We ran rSCAN on trititanium aluminide [I4/mmm, no. 139] (remark: doubtful: it includes the strain energy of another functional's geometry) and found that its energy relative to the P63/mmc phase is 32.18 meV/atom.